First-principles data

* Pr23Mg4Pt7 (P63mc): r2SCAN (remark: 4f moments left out; the magnetic order is undecided) total magnetic moment 0.87 μB/formula unit